Simulation summary

Within HSE06, cubic KYb3F10 is found to have a calculated minimum direct energy gap of 6.46 eV.

ordered Cd0.25Zn0.75S (I-42m) was studied in HSE06, where its V/N equals 21 A^3/atom.

K3CmO3 (Imma) was studied in r²SCAN, where its energy above the convex hull equals 27 meV/atom, its cohesive energy per atom equals 4.18 eV per atom, its crystallographic density Dx equals 4.69 g cm⁻³, its net magnetisation equals 0.00 μB per formula unit and its formation energy with SOC equals -2.054 eV per atom.

Within r²SCAN, Fe2NiAl3 (Pmmm) is found to have a max. atomic moment of 2.37 μB, a μ_0M_s of 0.00 T, an abs((N_↑ − N_↓)/(N_↑ + N_↓)) at EF of 0.00 % and a lowest energy among non-FM spin configurations, referenced to FM of -28 meV per magnetic atom.

LaAl (001) (Cmcm) (top layer a half-occupied layer of Al, then La2Al) was studied in r²SCAN, where its electron work function equals 3.4 eV.

Within r²SCAN, MnZn2Ge (P4/mmm) is found to have a largest magnetic moment from the spin density integrated over an atomic sphere of 3.65 μB.

Within r²SCAN, ZrIrSi (Pnma) is found to have a Zr 4d electron count per atom (filled states) of 3.1, an EF-referenced center of mass of the occupied Zr 4d partial DOS of -2.68 eV, an Ir 5d electron count per atom (filled states) of 8.0, an EF-referenced center of mass of the occupied Ir 5d partial DOS of -3.58 eV, a Si 3p electron count per atom (filled states) of 2.9 and an EF-referenced center of mass of the occupied Si 3p partial DOS of -4.10 eV.

Zr3ZnN (Cmcm) was studied in r²SCAN, where its shortest Zr–N bond length equals 2.26 angstrom and its shortest Zr–Zn bond length equals 2.79 angstrom.

Within r²SCAN, CrSn2Se4 (Pbam) is found to have a plasma frequency ωp of 1.95 eV, a root mean square (RMS) electron velocity on the Fermi surface of 3.12 ×10⁵ m/s, an electrical resistivity times electron MFP of 45.1 ×10⁻¹⁶ Ω m², a minimum plasma energy ħω_p of 1.33 eV, a largest intraband plasma frequency of 2.20 eV and a resistivity scaling figure of merit ρλ for the best axis of 36.1 ×10⁻¹⁶ Ω m².

Within HSE06 with spin–orbit coupling, pyrite-type iron diselenide is found to have an intrinsic Seebeck coefficient at 900 K with DOS scattering of -838 μV K⁻¹.

Al3BN2As2 (Cm) was studied in HSE06, where its formation enthalpy equals -0.6 eV per atom.

Within r²SCAN, PrPdAl (P-62m) is found to have a compression modulus of 88 GPa.

Within r²SCAN, SrYAgSeS2 (Cmcm) is found to have a magnitude of CQ(S) of 8.07 MHz and a highest nuclear quadrupole resonance frequency of sulfur of 4.08 MHz.

Zr5Ge4 (P6_3/mcm) was studied in r²SCAN, where its colour parameter L* equals 76, its redness (a*) equals 0.00, its colour coordinate b* equals 6 and its CIELAB chroma C* equals 6.

Within r²SCAN, CaNiTa2N4 (Cmcm) is found to have a plasma frequency ωp of 1.52 eV, a root mean square (RMS) electron velocity on the Fermi surface of 1.97 ×10⁵ m/s, an electrical resistivity times electron MFP of 48.0 ×10⁻¹⁶ Ω m², a minimum plasma energy ħω_p of 0.99 eV, a largest intraband plasma frequency of 1.79 eV and a resistivity scaling figure of merit ρλ for the best axis of 33.1 ×10⁻¹⁶ Ω m².

Na2HgF4 (Fd-3m) was studied in r2SCAN+rVV10, where its energy separation to the next conduction band at the CBM equals 2.27 eV, its smallest separation ΔE_min to the next band for near-edge hole states equals 0.00 eV, its effective hole mass mh* along the direction of smallest mass equals 5.09 m0, its hole effective mass in the heaviest direction equals 5.09 m0, its abs(Ev↑ − Ev↓) equals 0.00 eV and its splitting between the top two valence bands at the VBM equals 0.00 eV.

hexagonal WN(10-12) on trigonal CaMg2Sb2(0001) was studied in r2SCAN+rVV10 (remark: this method failed a lab check: work of separation), where its separation work equals 2.06 J/m^2.

K2Ni3S4 (Fddd) was studied in r²SCAN, where its shear modulus equals 12.9 GPa, its Young's modulus equals 34.0 GPa, its transverse contraction ratio equals 0.32, its crystallographic density Dx equals 3.38 g cm⁻³, its B equals 26.1 GPa and its universal anisotropic index equals 1.3.

francium hydride (FrH) (Pm-3m) was studied in HSE06, where its calculated minimum direct energy gap equals 3.26 eV, its calculated E_gap with SO coupling equals 3.22 eV and its calculated lowest direct bandgap including spin-orbit interaction equals 3.22 eV.

The V_{O} defect in Ca5ZnO6 (C2/m) (8j site at (0.24, 0.34, 0.75), most favorable growth conditions for the defect) was studied in r2SCAN with HSE06 band edges (remark: further charges may be stable), where its charge-state +2 formation energy (EF at the VB maximum) equals -3.33 eV, its charge-state +1 formation energy (EF at the VB maximum) equals -0.48 eV and its charge-state 0 formation energy (EF at the VB maximum) equals 2.84 eV.

Within r2SCAN+U, CrTiTaO6 (P4_2nm) (remark: without LO-TO splitting) is found to have a maximum zone-center phonon frequency (no LO-TO splitting) of 845 cm-1.

Within r2SCAN with HSE06 band edges, the Ni_{Ge} defect in sodium orthogermanate (Na4GeO4) (P-1) (in the growth regime where the defect forms most readily) is found to have a charge-state +2 formation energy (EF at the VB maximum) of -0.63 eV, a charge-state +1 formation energy (EF at the VB maximum) of -0.85 eV, a charge-state -1 formation energy (EF at the VB maximum) of 2.97 eV and a charge-state -2 formation energy (EF at the VB maximum) of 8.25 eV.

Within r2SCAN+SOC, Zr3N2 (R-3m) is found to have a V/N of 15 A^3/atom.

Within r²SCAN, YCoAg (Cmcm) is found to have a second-order elastic constant C44 of 21.8 GPa, a second-order elastic constant C55 of 46.3 GPa and a second-order elastic constant C66 of 24.4 GPa.

Within r²SCAN, SrRhGa6 (P4/mmm) is found to have a ρλ product along the least favorable axis of 26.5 ×10⁻¹⁶ Ω m².

Cs3Ho2ScTe6 (C2/m) was studied in r2SCAN+rVV10, where its hole effective mass along the a axis equals 0.35 m0, its hole eff. mass (b direction) equals 0.36 m0 and its hole effective mass mh* normal to the (001) plane equals 2.9 m0.

C6H12S2 (P-1) was studied in HSE06+D3, where its calculated minimum direct band gap equals 3.438 eV.

Within r2SCAN+rVV10, ordered KTe0.5Se1.5 (P2_1/c) is found to have a formation enthalpy of -0.8 eV per atom.

Within r²SCAN, Hf2Mo2C3 (C2/m) is found to have an average interband ε₂ between 800 and 2500 nm of 23.

Ba2ZrPbO6 (I4/m) was studied in vdW-DF-cx, where its electron effective mass m* equals 0.35 m0.

Within r²SCAN, Sr6PtAu2 (Pnnm) is found to have a shortest Sr–Pt bond length of 3.00 angstrom and a shortest Sr–Au bond length of 3.12 angstrom.

ErZnGa (P63mc) was studied in r²SCAN, where its formation enthalpy equals -0.7 eV per atom.